DFT results

When SbB3O6 (No. 5) is calculated with r2SCAN (remark: signs depend on the cell's orientation), the ionic contribution to the electro-optic coefficient r61 is -4.01 pm/V, the ionic contribution to the electro-optic coefficient r43 is -2.77 pm/V, the ionic contribution to the electro-optic coefficient r63 is 2.40 pm/V, the ionic contribution to the electro-optic coefficient r41 is 1.89 pm/V, the ionic contribution to the electro-optic coefficient r12 is -1.89 pm/V and the ionic contribution to the electro-optic coefficient r22 is -2.06 pm/V.